Computed values

HfCuGe [P63/mmc, No. 194] was studied in SOGGA, where its cell volume V (6 atoms) equals 92.51 Å³ and its volume per atom equals 15.42 Å³. Within r²SCAN+rVV10, C26H20FeN10O4S2 [P-1, No. 2] is found to have a cell volume V (63 atoms) of 672.8 Å³ and a volume per atom of 10.68 Å³. ordered GeS0.2Se0.4Te0.4 [R3m, No. 160] was studied in r2SCAN, where its volume of the unit cell (hexagonal axes) equals 745.2 Å³ and its number of atoms in the cell equals 30. Within r2SCAN, Hf3GeN [Cmcm, No. 63] is found to have a unit-cell volume of 322.4 Å³, a number of atoms in the cell of 20 and a volume per atom of 16.12 Å³. W3Mo5 [C2/m, No. 12] was studied in PBEsol, where its unit-cell volume equals 247.9 Å³, its number of formula units Z equals 2 and its volume per atom equals 15.50 Å³. Within PBEsol, BaSWO6 [P3, No. 143] is found to have a cell volume V (Z = 1) of 138.8 Å³ and a volume per atom of 15.43 Å³. ordered NaIn0.5Ga0.5Te2 [Amm2, No. 38] was studied in PBEsol, where its volume of the unit cell equals 569.4 Å³ and its number of atoms in the cell equals 16. Mn2InTaO6 [R3, No. 146] was studied in PET-OMat-S (machine-learned potential), where its unit-cell volume (hexagonal axes) equals 369.9 Å³ and its number of atoms in the cell equals 30. Hf2BTe [R-3m, No. 166] was studied in PBEsol, where its unit cell volume (hexagonal axes, Z = 3) equals 220.4 Å³. Within PET-MAD-S 1.6 (machine-learned potential), TaFeP [Pnma, No. 62] is found to have a unit-cell volume (Z = 4) of 149.8 Å³. Within AM05, BaCuGe2 [R-3m, No. 166] is found to have a cell volume (hexagonal axes, Z = 3) of 268.5 Å³ and a volume per atom of 22.38 Å³. BaCuSi [C2/m, No. 12] was studied in r2SCAN, where its volume of the unit cell (12 atoms) equals 310.4 Å³. Within r2SCAN, SmNb4S8 [P63/mmc] is found to have a cell volume V of 551.5 Å³ and a number of atoms in the cell of 26. ZrTiSi2 [Pmmm, No. 47] was studied in PET-OMat-S (machine-learned potential), where its unit cell volume equals 65.93 Å³ and its number of formula units Z equals 1. Within PET-MAD-S 1.6 (machine-learned potential), CaZnSi [Cmcm, No. 63] is found to have a cell volume of 253.5 Å³, a number of formula units Z of 4 and a volume per atom of 21.12 Å³. Within PET-OMat-S (machine-learned potential), ordered Rb0.5Cs0.5Br [R-3m, No. 166] is found to have a unit cell volume (hexagonal axes, 12 atoms) of 561.7 Å³ and a volume per atom of 46.81 Å³. TaW7 [C2/m] was studied in GFN1-xTB (tight binding), where its volume of the unit cell equals 265.7 Å³ and its number of atoms in the cell equals 16. Within PBEsol, ordered In0.25Al0.25Ga0.5As0.5Sb0.5 [Pm, No. 6] is found to have a volume of the unit cell of 215.9 Å³, a number of atoms in the cell of 8 and a volume per atom of 26.99 Å³. Within r2SCAN, Y6Sc13Pt45 [R3m, No. 160] is found to have a unit cell volume (hexagonal axes) of 3201 Å³ and a number of formula units Z of 3. Within MACE-MPA-0 (machine-learned potential), YCoGa2 [Cmcm, No. 63] is found to have a unit cell volume (Z = 4) of 275.4 Å³. Within r2SCAN, Li2TeF6 [P-31c, No. 163] is found to have a unit cell volume of 209.2 Å³, a number of formula units Z of 2 and a volume per atom of 11.62 Å³. Within r2SCAN, RaY2Se4 [Pnma, No. 62] is found to have a unit cell volume (Z = 4) of 837.8 Å³. Li3Bi [P63/mmc, No. 194] was studied in PBEsol, where its cell volume (Z = 2) equals 164.2 Å³. Within AM05, InZrCN [P4/mmm, No. 123] is found to have a volume of the conventional unit cell of 51.23 Å³, a number of formula units Z of 1 and a volume per atom of 12.81 Å³. ordered Zr0.5Ti0.5Ge2 [Amm2, No. 38] was studied in r2SCAN, where its cell volume equals 206.0 Å³, its number of atoms in the cell equals 12 and its volume per atom equals 17.17 Å³. Within r²SCAN+rVV10, TaCo2In [Fm-3m, No. 225] is found to have a conventional cell volume (Z = 4) of 227.3 Å³ and a volume per atom of 14.21 Å³. Within PBEsol, Cd6S4SeTe [P3m1, No. 156] is found to have a volume of the unit cell of 322.1 Å³ and a number of formula units Z of 1. Within r²SCAN+rVV10, Ca2RuO3Cl [Pc, No. 7] is found to have a volume of the unit cell (Z = 2) of 199.1 Å³. ScB5N6 [Amm2, No. 38] was studied in SevenNet-0+D3(BJ) (machine-learned potential), where its conventional cell volume (24 atoms) equals 226.2 Å³. Within rev-vdW-DF2, PtNi4Al5 [P4/mmm, No. 123] is found to have a unit-cell volume (Z = 1) of 124.6 Å³ and a volume per atom of 12.46 Å³. Within PBE, TmFe4B [P6/mmm] is found to have a unit cell volume of 153.2 Å³ and a number of atoms in the cell of 12. Within PBE, W2Al3 [I4/mmm, No. 139] is found to have a unit cell volume of 156.9 Å³ and a number of atoms in the cell of 10.